Simulation summary

B2 VRu (Pm-3m); PET-OMat-S (machine-learned potential); cell volume (Z = 1): 27.16 Å³; volume per atom: 13.58 Å³
tetragonal CuZrGe<sub>2</sub> (P4/nmm); r2SCAN; cell volume: 131.8 Å³; number of atoms in the cell: 8; volume per atom: 16.48 Å³
In4AsP3 (P-43m); PBE+D3(BJ); cell volume (8 atoms): 212.0 Å³
rhombohedral Sb2Te3 (R-3m); rev-vdW-DF2; cell volume (hexagonal axes): 491.1 Å³; number of atoms in the cell: 15; volume per atom: 32.74 Å³
CaLaPd2As2 (P-3m1); PBEsol; cell volume: 127.2 Å³; number of formula units Z: 1
hexagonal Au<sub>2</sub>Zr (P6/mmm); r2SCAN; cell volume (Z = 1): 55.56 Å³
monoclinic GaTlK<sub>2</sub>Se<sub>6</sub> (Cm); HSE06; cell volume (20 atoms): 613.3 Å³
hexagonal ZnCoLa (P-62m); r²SCAN+rVV10; cell volume: 168.6 Å³; number of formula units Z: 3
Ba2SrCaP2O (Cmcm); SevenNet-0 (machine-learned potential); cell volume: 764.8 Å³; number of atoms in the cell: 28
monoclinic C<sub>5</sub>H<sub>5</sub>FBrN (P2<sub>1</sub>/m); rVV10; cell volume (Z = 2): 313.6 Å³
orthorhombic Si<sub>2</sub>N<sub>2</sub>O (Cmc2<sub>1</sub>); HSE06; cell volume: 237.6 Å³; number of formula units Z: 4
B1 ZrC; PBEsol; cell volume (8 atoms): 101.9 Å³; volume per atom: 12.74 Å³